Calculated properties

According to HSE06+D3, C10H8As3O6V (space group C2) (remark: doubtful: it relaxed to a cell whose proportions differ from the given one's by over 8%) has a cell volume of 749.1 Å³ and a number of formula units Z of 2.